r2SCAN+D3(BJ) predicts that ZrSnS3Te (P3m1) has a cell volume of 151.2 Å³ and a number of atoms in the cell of 6.

DFT (r2SCAN) gives ZnZrNb2O8 (P2/c, #13) a unit-cell volume (Z = 2) of 278.6 Å³.

hybrid DFT (HSE06) predicts that Ga4Sn3O12 (C2/m, #12) has a cell volume V of 446.1 Å³, a number of atoms in the cell of 38 and a volume per atom of 11.74 Å³.

DFT (PBE) predicts that α-quartz germania (P3_121, #152) has a volume of the unit cell of 129.6 Å³, a number of formula units Z of 3 and a volume per atom of 14.40 Å³.

DFT (LDA) gives RhNiZnGa (F-43m) a unit-cell volume of 195.1 Å³ and a number of formula units Z of 4.

EAM (force field) predicts that ZrTaCo2Ni2 (Imm2) has a unit cell volume (12 atoms) of 158.9 Å³.

OFR2 gives ScCuAl2 (P4/mmm, #123) a volume of the conventional unit cell (4 atoms) of 63.70 Å³.

DFT (r2SCAN) gives Mg2Ti3N2 (P6_3/mmc, #194) a unit cell volume (14 atoms) of 197.1 Å³ and a volume per atom of 14.08 Å³.

DFT (PBE) predicts that Ti3Zn2B5 (R-3m) has a unit cell volume (hexagonal axes) of 631.8 Å³ and a number of atoms in the cell of 60.

DFT (r2SCAN) predicts that Y3Sc3RhSi2 (P-62m, #189) has a cell volume of 203.3 Å³ and a number of atoms in the cell of 9.

PET-OMAD-S (machine-learned potential) gives silver metasilicate (Cmcm, #63) a unit cell volume of 340.7 Å³ and a number of formula units Z of 4.

DFT (PBEsol) gives InBNP (Pmc2_1, #26) a cell volume (8 atoms) of 108.8 Å³.

DFT (r2SCAN) gives TlAlTiO4 (Imm2, #44) a unit cell volume of 476.6 Å³ and a number of atoms in the cell of 28.

DFT (r2SCAN) gives ScNi2Zn (I4/mmm, #139) a cell volume V (8 atoms) of 106.9 Å³.

SevenNet-0 (machine-learned potential) gives GeSnSi2O8 (Pmmm, #47) a volume of the conventional unit cell of 115.7 Å³ and a number of formula units Z of 1.

HSEsol predicts that LuFeNO (P4/mmm, #123) has a unit-cell volume (Z = 1) of 47.09 Å³.

rVV10 gives SrH2S2 (P-3m1, #164) a volume of the conventional unit cell of 108.2 Å³, a number of atoms in the cell of 5 and a volume per atom of 21.64 Å³.

MACE-MPA-0 (machine-learned potential) gives Ca2TiSiSe2O12 (C2, #5) a unit-cell volume of 431.0 Å³ and a number of atoms in the cell of 36.

DFT (r2SCAN) gives Mn2Si (I4/mmm, #139) a cell volume V of 71.88 Å³, a number of atoms in the cell of 6 and a volume per atom of 11.98 Å³.

rVV10 gives WPtMo2S8 (P-6m2, #187) a volume of the unit cell of 227.1 Å³ and a number of formula units Z of 1.

MACE-MPA-0 (machine-learned potential) predicts that Rb2Pt3S4 (Fmmm, #69) (remark: doubtful: it relaxed to a cell whose proportions differ from the given one's by over 8%) has a unit cell volume (36 atoms) of 964.9 Å³.

vdW-DF2 predicts that Fe4SiGe3 (Im-3m, #229) has a unit cell volume (16 atoms) of 203.3 Å³ and a volume per atom of 12.71 Å³.

DFT (r2SCAN) predicts that MgSc6S8 (R3m, #160) has a conventional cell volume (hexagonal axes, 180 atoms) of 3389 Å³ and a volume per atom of 18.83 Å³.

r2SCAN+rVV10 predicts that CsK2PdO2 (Pnnm, #58) has a volume of the conventional unit cell (12 atoms) of 284.3 Å³.